Simulation summary

Compound, Symmetry, System, Functional, Directionally averaged κ_L at 300 K from the r2SCAN phonon BTE with one element's mass altered [W/m-K], Maximum directional κ_L at 300 K from the r2SCAN phonon Boltzmann transport equation with one element's mass modified [W/m-K], "r2SCAN BTE phonon thermal conductivity κ_ph in the direction of poorest heat conduction at 300 K, with one element assigned a different mass [W/m-K]", "Ratio of κ_ph along the most conductive direction to that along the least conductive at 300 K with one element assigned a different mass (Boltzmann transport, r²SCAN meta-GGA)", "Isotopically pure average lattice thermal conductivity at 300 K (r2SCAN, BTE, one element's mass changed) [W/m-K]", "Mean relative phonon linewidth at 300 K (BTE, r2SCAN, one element's mass changed) [%]"
stannite-type Cu2CdGeTe4, -, "temperature: 300, mass of: Cd, mass: 9.0", "Boltzmann equation in r²SCAN+rVV10, with Cd's mass set to 9", 6.55, 7.14, 5.36, 1.33, 6.68, 1.36
rhombohedral CeThO4, R-3m, "temperature: 300, mass of: Th, mass: 140.1", "Boltzmann equation in r²SCAN, with Th's mass set to 140.1", 10.01, 10.35, 9.84, 1.05, 10.02, 2.32
Cu3Ga3SnSe8, P-4, "temperature: 300, mass of: Sn, mass: 28.1", "Boltzmann equation in r²SCAN, with Sn's mass set to 28.1", 5.22, 5.42, 4.83, 1.12, 5.29, 1.54
orthorhombic Mg2ZnO3, Immm, "temperature: 300, grain: 20, mass of: Zn, mass: 24.3", "Boltzmann equation in r²SCAN, with Zn's mass set to 24.3", 29.65, 32.64, 27.70, 1.18, 30.98, 1.26